## BaCaSeTe in Cm
DFT-PBEsol results
volume of the unit cell: 1062 Å³
number of formula units Z: 8

## Ti3ZrO8 in P-42m
DFT-PBEsol results
unit cell volume: 120.3 Å³
number of formula units Z: 1

## alpha-zirconium
DFT-PBEsol results
cell volume (2 atoms): 44.75 Å³
volume per atom: 22.37 Å³

## SrPdNiBiSb in P4/nmm
PET-OMat-S (machine-learned potential) results
cell volume (Z = 2): 232.8 Å³

## lithium peroxide in P42/mmc
MACE-MPA-0 (machine-learned potential) results
unit cell volume: 45.03 Å³
number of atoms in the cell: 4
volume per atom: 11.26 Å³

## Rb5CuSb2 in R-3m
hybrid DFT (HSE06) results
conventional cell volume (hexagonal axes): 976.5 Å³
number of formula units Z: 3

## ordered Rb0.5Cs0.5O3 in Cmmm
AM05 results
unit cell volume: 319.7 Å³
number of atoms in the cell: 16

## TiVGaC in P-3m1
DFT (r2SCAN) results
unit-cell volume (Z = 2): 101.4 Å³

## SrNbVO6 in P212121
DFT (r2SCAN) results
unit-cell volume (Z = 4): 452.5 Å³

## LiAu3Ga in P213
DFT (r2SCAN) results
unit cell volume (20 atoms): 331.0 Å³

## Sc3PbB5 in P-6m2
DFT (r2SCAN) results
cell volume V: 227.9 Å³
number of atoms in the cell: 18
volume per atom: 12.66 Å³

## Ag5In4Sn in Cm
PET-OMat-S (machine-learned potential) results
remark: doubtful: it relaxed to a cell whose proportions differ from the given one's by over 8%
unit cell volume (20 atoms): 447.6 Å³